{"compound": "MoLa2O6", "space_group": "I41/acd, no. 142", "method": "Boltzmann equation in r²SCAN", "r2SCAN BTE coherent share of κ_lat at room temperature [%]": 17.73, "κL anisotropy (max/min) at room temperature from the r²SCAN phonon BTE": 1.42, "lowest directional κL at room temperature (r2SCAN, phonon BTE) [W/m·K]": 2.43, "mean fractional phonon linewidth at room temperature from r²SCAN Boltzmann transport calculations [%]": 3.06, "average lattice thermal conductivity at room temperature (r2SCAN) [W/m·K]": 3.1}
{"compound": "WErB4", "space_group": "Pbam, no. 55", "method": "Boltzmann equation in r²SCAN", "r2SCAN BTE coherent share of κ_lat at room temperature [%]": 1.61, "mean fractional phonon linewidth at room temperature from r²SCAN Boltzmann transport calculations [%]": 0.35}
{"compound": "ordered ZnTe0.5Se0.5", "space_group": "R3m, no. 160", "method": "Boltzmann equation in r²SCAN+rVV10", "r2SCAN BTE coherent share of κ_lat at room temperature [%]": 1.00, "κL anisotropy (max/min) at room temperature from the r²SCAN phonon BTE": 1.06, "lowest directional κL at room temperature (r2SCAN, phonon BTE) [W/m·K]": 11.53, "mean fractional phonon linewidth at room temperature from r²SCAN Boltzmann transport calculations [%]": 1.10, "average lattice thermal conductivity at room temperature from the Boltzmann transport equation with r2SCAN [W/m·K]": 12.00}
{"compound": "ZnSe", "method": "Boltzmann equation in r²SCAN+rVV10", "r2SCAN BTE coherent share of κ_lat at room temperature [%]": 0.93, "κL anisotropy (max/min) at room temperature from the r²SCAN phonon BTE": 1.00, "lowest directional κL at room temperature (r2SCAN, phonon BTE) [W/m·K]": 20.77, "mean fractional phonon linewidth at room temperature from r²SCAN Boltzmann transport calculations [%]": 1.06, "average lattice thermal conductivity at room temperature (r2SCAN+rVV10) [W/m·K]": 20.8, "observed": "thermal conductivity = 0.19 W/(cm K) (300 K, lattice part)"}
{"compound": "RbGaSi7P2", "space_group": "P21/c", "method": "Boltzmann equation in r²SCAN", "r2SCAN BTE coherent share of κ_lat at room temperature [%]": 6.15, "lattice thermal conductivity anisotropy κ_max/κ_min at room temperature (r2SCAN)": 4.1, "lowest directional κL at room temperature (r2SCAN) [W/m·K]": 2.13, "mean relative phonon linewidth at room temperature (r2SCAN) [%]": 0.6, "average lattice thermal conductivity at room temperature from the Boltzmann transport equation with r2SCAN [W/m·K]": 6.22}
{"compound": "ZrSiO4", "space_group": "I41/amd, no. 141", "method": "Boltzmann equation in r²SCAN", "r2SCAN BTE coherent share of κ_lat at room temperature [%]": 2.00, "κL anisotropy (max/min) at room temperature from the r²SCAN phonon BTE": 1.20, "lowest directional κL at room temperature (r2SCAN, phonon BTE) [W/m·K]": 20.20, "mean fractional phonon linewidth at room temperature from r²SCAN Boltzmann transport calculations [%]": 0.90, "average lattice thermal conductivity at room temperature from the Boltzmann transport equation with r2SCAN [W/m·K]": 21.52, "observed": "thermal conductivity = 5.1 W/(m K) (zircon, 298 K)"}
{"compound": "ordered CuGaSe1.5S0.5", "space_group": "C2, no. 5", "method": "Boltzmann equation in r²SCAN", "r2SCAN BTE coherent share of κ_lat at room temperature [%]": 1.40, "κL anisotropy (max/min) at room temperature from the r²SCAN phonon BTE": 1.11, "lowest directional κL at room temperature (r2SCAN, phonon BTE) [W/m·K]": 6.77, "mean fractional phonon linewidth at room temperature from r²SCAN Boltzmann transport calculations [%]": 2.11, "average lattice thermal conductivity at room temperature from the Boltzmann transport equation with r2SCAN [W/m·K]": 7.05}
{"compound": "NpHg2O4", "space_group": "P-1, no. 2", "method": "Boltzmann equation in r²SCAN+rVV10", "r2SCAN BTE coherent share of κ_lat at room temperature [%]": 6.66, "mean fractional phonon linewidth at room temperature from r²SCAN Boltzmann transport calculations [%]": 3.47}
{"compound": "hexagonal Li2O2", "method": "Boltzmann equation in r²SCAN", "r2SCAN BTE coherent share of κ_lat at room temperature [%]": 8.07, "κL anisotropy (max/min) at room temperature from the r²SCAN phonon BTE": 1.28, "lowest directional κL at room temperature (r2SCAN, phonon BTE) [W/m·K]": 5.70, "mean fractional phonon linewidth at room temperature from r²SCAN Boltzmann transport calculations [%]": 3.98, "average lattice thermal conductivity at room temperature (r2SCAN) [W/m·K]": 6.75}
{"compound": "zinc-blende MgSe", "space_group": "F-43m, no. 216", "method": "Boltzmann equation in r²SCAN", "r2SCAN BTE coherent share of κ_lat at room temperature [%]": 0.65, "κL anisotropy (max/min) at room temperature from the r²SCAN phonon BTE": 1.00, "lowest directional κL at room temperature (r2SCAN) [W/m·K]": 26.9, "mean fractional phonon linewidth at room temperature from r²SCAN Boltzmann transport calculations [%]": 0.75, "average lattice thermal conductivity at room temperature from the Boltzmann transport equation with r2SCAN [W/m·K]": 26.86}
{"compound": "ZrOTe", "space_group": "P4/nmm", "method": "Boltzmann equation in r²SCAN+rVV10", "r2SCAN BTE coherent share of κ_lat at room temperature [%]": 1.00, "ratio of the largest to the smallest principal lattice thermal conductivity at room temperature in r2SCAN with van der Waals interactions": 6.47, "lowest directional κL at room temperature (r2SCAN, phonon BTE) [W/m·K]": 2.10, "average frequency-normalised phonon broadening at room temperature from r2SCAN including dispersion interactions [%]": 1.7, "average lattice thermal conductivity at room temperature from the Boltzmann transport equation with r2SCAN [W/m·K]": 9.77}
{"compound": "chalcopyrite BeSiAs2", "space_group": "I-42d", "method": "Boltzmann equation in r²SCAN", "r2SCAN BTE coherent share of κ_lat at room temperature [%]": 0.37, "κL anisotropy (max/min) at room temperature from the r²SCAN phonon BTE": 1.01, "lowest directional κL at room temperature (r2SCAN, phonon BTE) [W/m·K]": 123.08, "mean relative phonon linewidth at room temperature (r2SCAN) [%]": 0.2, "average lattice thermal conductivity at room temperature from the Boltzmann transport equation with r2SCAN [W/m·K]": 123.60}
{"compound": "MgPtTeO6", "space_group": "P321", "method": "Boltzmann equation in r²SCAN", "r2SCAN BTE coherent share of κ_lat at room temperature [%]": 1.39, "κL anisotropy (max/min) at room temperature from the r²SCAN phonon BTE": 1.04, "lowest directional κL at room temperature (r2SCAN, phonon BTE) [W/m·K]": 24.96, "mean fractional phonon linewidth at room temperature from r²SCAN Boltzmann transport calculations [%]": 0.63, "average lattice thermal conductivity at room temperature (r2SCAN) [W/m·K]": 25.7}
{"compound": "Bi3NdS6", "space_group": "P21/m, no. 11", "method": "Boltzmann equation in r²SCAN+rVV10", "r2SCAN BTE coherent share of κ_lat at room temperature [%]": 15.04, "κL anisotropy (max/min) at room temperature from the r²SCAN phonon BTE": 3.12, "lowest directional κL at room temperature (r2SCAN, phonon BTE) [W/m·K]": 0.88, "mean fractional phonon linewidth at room temperature from r²SCAN Boltzmann transport calculations [%]": 3.17, "average lattice thermal conductivity at room temperature (r2SCAN+rVV10) [W/m·K]": 1.62}
{"compound": "InSbO4", "space_group": "P2/c, no. 13", "method": "Boltzmann equation in r²SCAN", "r2SCAN BTE coherent share of κ_lat at room temperature [%]": 1.43, "κL anisotropy (max/min) at room temperature from the r²SCAN phonon BTE": 1.42, "lowest directional κL at room temperature (r2SCAN, phonon BTE) [W/m·K]": 14.41, "mean fractional phonon linewidth at room temperature from r²SCAN Boltzmann transport calculations [%]": 0.88, "average lattice thermal conductivity at room temperature (r2SCAN) [W/m·K]": 17.21}
{"compound": "Na2CN2", "space_group": "C2/m, no. 12", "method": "Boltzmann equation in r²SCAN", "r2SCAN BTE coherent share of κ_lat at room temperature [%]": 5.95, "κL anisotropy (max/min) at room temperature from the r²SCAN phonon BTE": 1.51, "lowest directional κL at room temperature (r2SCAN, phonon BTE) [W/m·K]": 4.17, "mean fractional phonon linewidth at room temperature from r²SCAN Boltzmann transport calculations [%]": 3.02, "average lattice thermal conductivity at room temperature (r2SCAN) [W/m·K]": 5.36}
{"compound": "Ca4Bi2O9", "space_group": "P-3c1", "method": "Boltzmann equation in r²SCAN+rVV10", "r2SCAN BTE coherent share of κ_lat at room temperature [%]": 6.53, "ratio of the largest to the smallest principal lattice thermal conductivity at room temperature in r2SCAN with van der Waals interactions": 1.15, "lattice thermal conductivity along the least conductive direction at room temperature (dispersion-corrected r2SCAN) [W/m·K]": 5.63, "average frequency-normalised phonon broadening at room temperature from r2SCAN including dispersion interactions [%]": 1.7, "average lattice thermal conductivity at room temperature from the Boltzmann transport equation with r2SCAN [W/m·K]": 6.17}
{"compound": "HfCa6O8", "space_group": "Fm-3m, no. 225", "method": "Boltzmann equation in r²SCAN", "r2SCAN BTE coherent share of κ_lat at room temperature [%]": 4.75, "κL anisotropy (max/min) at room temperature from the r²SCAN phonon BTE": 1.00, "lowest directional κL at room temperature (r2SCAN, phonon BTE) [W/m·K]": 7.53, "mean fractional phonon linewidth at room temperature from r²SCAN Boltzmann transport calculations [%]": 1.76, "average lattice thermal conductivity at room temperature from the Boltzmann transport equation with r2SCAN [W/m·K]": 7.53, "average lattice thermal conductivity at room temperature for a grain size of 20 nm (r2SCAN) [W/m·K]": 2.81}
{"compound": "InScTe2", "space_group": "R-3m, no. 166", "method": "Boltzmann equation in r²SCAN", "r2SCAN BTE coherent share of κ_lat at room temperature [%]": 10.17, "mean fractional phonon linewidth at room temperature from r²SCAN Boltzmann transport calculations [%]": 5.45}
{"compound": "NaYSe2O6", "space_group": "Pna21, no. 33", "method": "Boltzmann equation in r²SCAN", "r2SCAN BTE coherent share of κ_lat at room temperature [%]": 34.13, "κL anisotropy (max/min) at room temperature from the r²SCAN phonon BTE": 1.69, "lowest directional κL at room temperature (r2SCAN) [W/m·K]": 1.00, "mean fractional phonon linewidth at room temperature from r²SCAN Boltzmann transport calculations [%]": 3.89, "average lattice thermal conductivity at room temperature from the Boltzmann transport equation with r2SCAN [W/m·K]": 1.24}
{"compound": "AlMg2AgTe4", "space_group": "I-42m, no. 121", "method": "Boltzmann equation in r²SCAN+rVV10", "r2SCAN BTE coherent share of κ_lat at room temperature [%]": 2.65, "ratio of the largest to the smallest principal lattice thermal conductivity at room temperature in r2SCAN with van der Waals interactions": 1, "lattice thermal conductivity along the least conductive direction at room temperature (dispersion-corrected r2SCAN) [W/m·K]": 2.72, "average frequency-normalised phonon broadening at room temperature from r2SCAN including dispersion interactions [%]": 1.5, "average lattice thermal conductivity at room temperature from the Boltzmann transport equation with r2SCAN [W/m·K]": 2.72}
{"compound": "monoclinic Sr2SiO4", "method": "Boltzmann equation in r²SCAN", "r2SCAN BTE coherent share of κ_lat at room temperature [%]": 23.00, "κL anisotropy (max/min) at room temperature from the r²SCAN phonon BTE": 1.56, "lowest directional κL at room temperature (r2SCAN, phonon BTE) [W/m·K]": 1.51, "mean fractional phonon linewidth at room temperature from r²SCAN Boltzmann transport calculations [%]": 3.30, "average lattice thermal conductivity at room temperature from the Boltzmann transport equation with r2SCAN [W/m·K]": 1.84, "average lattice thermal conductivity at room temperature for a grain size of 20 nm (r2SCAN) [W/m·K]": 1.22}
{"compound": "NpBaO4", "space_group": "Pbcm, no. 57", "method": "Boltzmann equation in r²SCAN+rVV10", "r2SCAN BTE coherent share of κ_lat at room temperature [%]": 8.33, "mean fractional phonon linewidth at room temperature from r²SCAN Boltzmann transport calculations [%]": 2.03}
{"compound": "Be4Te3Se", "space_group": "P-4m2", "method": "Boltzmann equation in r²SCAN", "r2SCAN BTE coherent share of κ_lat at room temperature [%]": 0.23, "κL anisotropy (max/min) at room temperature from the r²SCAN phonon BTE": 1.46, "lowest directional κL at room temperature (r2SCAN, phonon BTE) [W/m·K]": 30.41, "mean fractional phonon linewidth at room temperature from r²SCAN Boltzmann transport calculations [%]": 0.36, "average lattice thermal conductivity at room temperature (r2SCAN) [W/m·K]": 39.7}
{"compound": "Ga3In2As3S3", "space_group": "Pmm2, no. 25", "method": "Boltzmann equation in r²SCAN", "r2SCAN BTE coherent share of κ_lat at room temperature [%]": 2.00, "mean fractional phonon linewidth at room temperature from r²SCAN Boltzmann transport calculations [%]": 2.00, "average lattice thermal conductivity at room temperature from the Boltzmann transport equation with r2SCAN [W/m·K]": 5.51}
{"compound": "Al2C3N6", "space_group": "R-3c, no. 167", "method": "Boltzmann equation in r²SCAN", "r2SCAN BTE coherent share of κ_lat at room temperature [%]": 4.76, "κL anisotropy (max/min) at room temperature from the r²SCAN phonon BTE": 1.50, "lowest directional κL at room temperature (r2SCAN, phonon BTE) [W/m·K]": 12.59, "mean fractional phonon linewidth at room temperature from r²SCAN Boltzmann transport calculations [%]": 1.11, "average lattice thermal conductivity at room temperature (r2SCAN) [W/m·K]": 14.7}
{"compound": "CaMn2P2", "space_group": "P-3m1", "method": "Boltzmann equation in r²SCAN", "r2SCAN BTE coherent share of κ_lat at room temperature [%]": 0.95, "mean fractional phonon linewidth at room temperature from r²SCAN Boltzmann transport calculations [%]": 1.25}